formula  functional  remark  result
AgGaSe2(103) covered by AgAlSe2(103), fit 4  r2SCAN+rVV10  -  work of separation W_sep 1.35 J/m²; minimum distance across the interface 2.38 Å; interfacial dipole shift 0.58 eV
Pt(001) in contact with ZrO2(111) (baddeleyite type)  r2SCAN+rVV10  this method failed a lab check: a work of adhesion's change between two substrates  ideal work of separation 1.35 J/m²; metal–substrate work of adhesion Wa (not exceeding 2σ_metal) 1.35 J/m²; equilibrium wetting angle θeq 117 degrees
TiSi2(001) [Fddd] covered by CaAg(010)  r2SCAN+rVV10  -  ideal work of separation 1.55 J/m²; minimum interfacial distance 2.67 Å; contact potential difference V_CPD -1.05 eV
LiCl(100) covered by Li(100)  r2SCAN+rVV10  this method failed a lab check: work of separation  ideal work of separation 0.187 J/m²
R-3m NaHF2(01-12) on Pca21 HfO2(100)  r2SCAN+rVV10  -  ideal work of separation 0.776 J/m²; minimum interfacial distance 2.16 Å; interface dipole potential step ΔV -2.52 eV
orthorhombic perovskite BaTiO3(100) covered by KCl(100)  r2SCAN+rVV10  -  ideal work of separation 0.416 J/m²; minimum interfacial distance 2.62 Å; interface dipole potential step ΔV -0.664 eV
YTaO4(010) covered by SbI3(10-11)  r2SCAN+rVV10  -  ideal work of separation 0.27 J/m²; minimum interfacial distance 2.90 Å; interface dipole potential step ΔV -0.34 eV
Ge(110) covered by KZnF3(110), fit 2  r2SCAN+rVV10  -  ideal work of separation 0.921 J/m²; minimum interfacial distance 1.84 Å; interface dipole potential step ΔV -0.228 eV
CuAu(101) in contact with CuAl2-type Ta2Si(101)  r2SCAN+rVV10  -  ideal work of separation 3.57 J/m²; metal–substrate work of adhesion Wa (not exceeding 2σ_metal) 2.81 J/m²; equilibrium wetting angle θeq 0 degrees; interfacial distance 1.90 Å
Ru(0001) in contact with lithium niobate-type LiTaO3(10−10)  r2SCAN+rVV10  this method failed a lab check: a work of adhesion's change between two substrates  ideal work of separation 1.42 J/m²; metal–substrate work of adhesion Wa (not exceeding 2σ_metal) 1.42 J/m²; equilibrium wetting angle θeq 124 degrees
C2/c LaNbO4(010) on P2/c Lu2WO6(100)  r2SCAN+rVV10  -  ideal work of separation 1.54 J/m²; minimum interfacial distance 2.13 Å; interface dipole potential step ΔV 0.282 eV
AlSb(110) covered by Zn2PN3(100)  r2SCAN+rVV10  -  ideal work of separation 0.87 J/m²; minimum interfacial distance 1.86 Å; interface dipole potential step ΔV -0.57 eV
Nd2O2S(0001) covered by TeO2(110)  r2SCAN+rVV10  -  ideal work of separation 0.67 J/m²; minimum interfacial distance 2.35 Å; interface dipole potential step ΔV 0.37 eV
RbAu(110) covered by ZnGa2O4(110)  r2SCAN+rVV10  -  ideal work of separation 1.18 J/m²; minimum interfacial distance 2.45 Å; interface dipole potential step ΔV 1.76 eV
Pt(111) on MoSi2(001) (molybdenum disilicide structure)  r2SCAN+rVV10  this method failed its lab check  ideal work of separation 4.79 J/m²; metal–substrate work of adhesion Wa (not exceeding 2σ_metal) 4.20 J/m²; equilibrium wetting angle θeq 0 degrees
Fm-3m TaC(100) on Fm-3m TiN(100)  r2SCAN+rVV10  -  ideal work of separation 3.34 J/m²; minimum interfacial distance 2.17 Å; contact potential difference V_CPD 1.01 eV